First-principles data

* AgAl5 [C2/m]: r2SCAN+rVV10 cell volume per atom 16.1 Å^3/atom
* cubic Ti-Bi compound TiBi [P213, #198], at the lattice parameters of ZrBi: r²SCAN ν (Hill average) 0.342, vL (polycrystal) 2.876 km/s, isotropic aggregate VS 1.409 km/s, Debye temperature from elastic wave velocities 162.1 K
* triclinic C24H40N2O4 [P-1, #2]: r2SCAN+rVV10 energy above the hull (EAH) 83 meV/atom, atomization energy per atom 4.54 eV per atom, calculated density 1.27 g/cm3
* tetragonal Sc-Ir-Ag compound Sc4Ir3Ag [P4/mmm, #123]: r²SCAN shear modulus of elasticity 66.1 GPa, tensile modulus 171 GPa, Poisson's ratio 0.29, calculated density 10.3 g/cm3, modulus of hydrostatic compression 138 GPa, universal anisotropy index A^U 0.13
* monoclinic LiVO3: r²SCAN (remark: has imaginary modes; without LO-TO splitting) highest-frequency Γ mode without LO–TO splitting 1007 cm⁻¹
* FeSi4As2P2 [P1]: HSE average distance between As and its 4 nearest neighbours 2.372 Å
* monoclinic Mn12As3NTe6 [Cm, #8]: r2SCAN+rVV10 ΔEf -0.46 eV per atom
* monoclinic In2SSeTe [Cm, #8]: mBJ theoretical E_gap 1.22 eV